Simulation summary

At the r2SCAN meta-GGA level, dimolybdenum pentoxide (Mo2O5) in I4_1/amd, #141 shows a conventional cell volume (28 atoms) of 359.8 Å³ and a volume per atom of 12.85 Å³. At the rev-vdW-DF2 level, C3GeSi4 in P3m1, #156 shows a volume of the unit cell of 107.2 Å³ and a number of atoms in the cell of 8. According to DFT-LDA, AgAu3O2 in R-3m has a cell volume V (hexagonal axes, Z = 3) of 297.6 Å³ and a volume per atom of 16.53 Å³. At the r2SCAN+SOC level, Lu3AsS2 in P-3m1 shows a cell volume (Z = 1) of 122.5 Å³. At the PET-MAD-S 1.6 (machine-learned potential) level, C2SiTa in P6_3mc, #186 shows a unit cell volume (8 atoms) of 98.13 Å³. According to r2SCAN meta-GGA, Ag2AuIn in P4/mmm, #123 has a cell volume V of 73.54 Å³ and a number of atoms in the cell of 4. At the PET-OMat-S (machine-learned potential) level, CuLuS2 in R-3m, #166 shows a volume of the conventional unit cell (hexagonal axes, 12 atoms) of 220.0 Å³ and a volume per atom of 18.33 Å³. According to DFT (PBEsol), As3Hg6P in R-3m, #166 (remark: doubtful) has a cell volume (hexagonal axes) of 773.9 Å³, a number of formula units Z of 3 and a volume per atom of 25.80 Å³.